Simulation summary

[r²SCAN+U] Mg3FeSi2O8 [Pmc21]: electron mass (along c) = 0.59 m_e, electron mass (along b) = 0.61 m_e, electron mass (along a) = 0.62 m_e
[r2SCAN] S4 V2 Zn1 [No. 46]: electron mass (along c) = 5.7 m_e, electron mass (along a) = 6.8 m_e, electron mass (along b) = 10 m_e